Task: estimate the r2SCAN result for Pd at infinite dilution in Mo2C in No. 60 (remark: it replaces Mo; with a chemical potential of -0.08 eV for the replaced atom).
Answer: solution energy relative to the elemental solute 1.40 eV

Task: estimate the r2SCAN result for TmCuAl in P-62m (remark: 4f levels left out).
Answer: computed Eg 0.00 eV